Simulation summary

We ran DFT-r2SCAN on the (010) surface of CuInSeS (Cc) (ending in CuS over In) and found that its half the trace of the surface stress tensor (tensile positive) is 0.1 N/m.

We ran r2SCAN+rVV10 on orthorhombic Pt3Ge2(100) on a cubic Co2MnSi(111) substrate and found that its shortest interfacial contact distance is 2.52 Å.

We ran DFT-r2SCAN on AgCu5S4 (Pmmn) and found that its wavelength of the dip in R(λ) is 600 nm and its dip reflectance is 12 %.

When triclinic C14H14MnN10 (P-1, triclinic) is calculated with r2SCAN+rVV10 shifted to the HSE06 gap, the long-wavelength refractive index is 1.91, the ion-clamped dielectric constant is 3.64, the n at 589 nm is 2.01, the optical anisotropy Δn in the long-wavelength limit is 0.492, the birefringence at 589 nm is 0.607 and the direct absorption edge (α = 1 μm⁻¹) is 2.34 eV.

We ran DFT-HSE06 on a Ba_Hf-Ta_Hf pair in monoclinic hafnium(IV) oxide (P2_1/c, monoclinic) and found that its magnetic moment (q = -1) is 0 μ_B and its magnetic moment (q = -2) is 1 μ_B.

When orthorhombic AlNbO4 (aluminum orthoniobate) (Cmmm, orthorhombic) is calculated with MACE-MPA-0+D3(BJ) (machine-learned potential), the Voigt–Reuss–Hill shear modulus is 101.9 GPa, the VRH-averaged elastic modulus E is 263.3 GPa, the Hill-averaged Poisson ratio is 0.291, the longitudinal sound speed in the polycrystalline material is 8.454 km/s, the polycrystalline transverse sound velocity is 4.588 km/s and the Debye temperature derived from elastic moduli is 695.8 K.

We ran DFT-r2SCAN on hexagonal Pt3BiO8 (P6_3mc, hexagonal) and found that its bulk modulus B is 99 GPa.

When hexagonal Ni3Fe (P-6m2, hexagonal) is calculated with r2SCAN + SOC, the magnetization due to electron spin is 1.28 T. Experiment gives Ni3Fe (Pm-3m) a saturation magnetisation of 1.265 T (300 K).

We ran DFT-r2SCAN on Ni2Ga3 (P-3m1) and found that its electron-phonon coupling parameter λep is 0.18, its relative contribution of the three lowest phonon branches to λ is 22 %, its superconducting transition temperature is 0.00 K, its Tc^aniso is 0.00 K, its phonon-enhanced Sommerfeld coefficient is 3.7 mJ/(K² mol of formula units) and its N(EF) for both spins is 0.27 per eV per atom.

When the point defect Va_In in monoclinic InSbO4 (indium antimonate) (P2_1/c, monoclinic) is calculated with r2SCAN with HSE06 band edges, the photoluminescence linewidth at room temperature for recombination of a valence-band hole with the defect in charge state -1 is 0.47 eV.

We ran r2SCAN+rVV10 on orthorhombic CdSrK2Sb2 (Pmc2_1, orthorhombic) and found that its single-crystal elastic constant C11 is 56.7 GPa, its single-crystal elastic constant C12 is 19.5 GPa, its single-crystal elastic constant C13 is 16.6 GPa, its single-crystal elastic constant C22 is 49.0 GPa, its single-crystal elastic constant C23 is 13.6 GPa and its single-crystal elastic constant C33 is 42.8 GPa.

When GeBr2 (P21/m) is calculated with r2SCAN+rVV10, the magnetic moment is 0.00 μ_B/atom.

When orthorhombic MnAcBaS4 (Cmcm, orthorhombic) is calculated with DFT-HSE06, the calculated single-spin-channel band gap is 2.14 eV.

When tetragonal Ni9CoGe2 (P4/mmm, tetragonal) is calculated with DFT-r2SCAN, the mean atoms-in-molecules (AIM) basin volume for Co is 10.3 Å³, the mean atoms-in-molecules (AIM) basin volume for Ni is 10.7 Å³ and the mean atoms-in-molecules (AIM) basin volume for Ge is 12.3 Å³.

We ran r2SCAN+rVV10 with HSE06 band edges on the point defect Ag_Zn in tetragonal AlZn2AgTe4 (I-42m, tetragonal) (growth conditions giving the lowest defect formation energy) and found that its defect formation enthalpy with the Fermi energy at midgap is -0.13 eV.

We ran DFT-r2SCAN on tetragonal NbTi2Ge (P4/mmm, tetragonal) and found that its (ρλ)_max (worst transport axis) is 12.9 ×10⁻¹⁶ Ω m².

When V4O7F5 (P1) is calculated with r2SCAN+U, the bulk modulus B is 35 GPa.

When In2(CN2)3 (R-3c) is calculated with r2SCAN+rVV10, the bulk modulus B is 81 GPa.

When wolframite indium orthoniobate is calculated with SCAN, the enthalpy of formation is -2.52 eV/atom.

We ran optPBE-vdW on a (101) thin film of Al4AuPd (approximately 14 Å thick, {111} in cubic notation, with gallium replacing the outermost aluminum) (remark: doubtful) and found that its N(E) within ~0.2 eV of EF is 0.434 states/eV per atom.

We ran HSE06, as a correction to r2SCAN+rVV10 on the tetragonal HfBa2S4 (001) surface (I4/mmm, tetragonal) and found that its surface ionization energy (HSE06) is 4.92 eV and its electron affinity χ of the lowest-energy surface calculated with HSE06 is 3.29 eV.

When Ba3Cu2Zn2As4 (P-3m1) is calculated with r2SCAN+rVV10, the Ba RMS displacement per axis at 0 K is 0.039 Å, the Cu RMS displacement per axis at 0 K is 0.048 Å, the Zn RMS displacement per axis at 0 K is 0.049 Å and the As RMS displacement per axis at 0 K is 0.042 Å.

We ran DFT-r2SCAN on SrCu2Al3 (P6/mmm) and found that its min. optical phonon freq. at Γ (imag. as negative) is 111.3 cm^-1.

When triclinic C30H36B2O4 (P-1, triclinic) is calculated with DFT-HSE06, the calculated smallest direct gap is 4.03 eV and the bandgap calculated with spin–orbit coupling (SOC) is 3.94 eV.

We ran DFT-r2SCAN on orthorhombic RuLiO2 (Pnnm, orthorhombic) and found that its mean atoms-in-molecules (AIM) basin volume for Li is 2.6 Å³, its mean atoms-in-molecules (AIM) basin volume for Ru is 11.3 Å³ and its mean atoms-in-molecules (AIM) basin volume for O is 10.4 Å³.

When MgVSiO5 (Cc) is calculated with r2SCAN+U, the principal EFG component Vzz at the Mg site is 1.90 ×10²¹ V/m², the (Vxx − Vyy)/Vzz at the Mg site is 0.49, the abs(CQ) for Mg is 9.14 MHz, the highest ν_NQR(Mg) is 2.63 MHz, the principal EFG component Vzz at the V site is 5.80 ×10²¹ V/m² and the (Vxx − Vyy)/Vzz at the V site is 0.44.

We ran DFT-r2SCAN on orthorhombic ZnNa2Si2O6 (Fdd2, orthorhombic) (remark: signs depend on the cell's orientation) and found that its piezoelectric constant e15 is -0.29 C m⁻², its piezoelectric constant e24 is 0.43 C m⁻², its piezoelectric constant e31 is -0.30 C m⁻², its piezoelectric constant e32 is 0.96 C m⁻² and its piezoelectric constant e33 is 0.28 C m⁻².

When monoclinic RhBa3Se5 (P2_1/m, monoclinic) (without spin polarization) is calculated with DFT-r2SCAN, the theoretical density is 5.35 g/cc, the crystal binding energy relative to isolated atoms is 4.38 eV/atom and the DOS at EF is 0.521 per eV per atom.

When monoclinic Mn3NiZn2O8 (C2/m, monoclinic) is calculated with DFT-HSE06, the calculated bandgap energy is 1.40 eV.

When rhombohedral AgCN (silver(I) cyanide) (R3m, rhombohedral) is calculated with DFT-r2SCAN (remark: signs depend on the cell's orientation), the SHG coefficient d33 is 0.95 pm/V, the SHG coefficient d31 is 0.82 pm/V and the SHG coefficient d22 is -0.59 pm/V.

When rutile MgF2 (P42/mnm) is calculated with DFT-r2SCAN, the conduction-band effective mass parallel to the ab plane is 0.55 m0 and the electron effective mass me* along the c direction is 0.52 m0.

When monoclinic In2CaSr2Sb4 (C2/m, monoclinic) is calculated with DFT-HSE06, the calculated bandgap energy is 0.00 eV.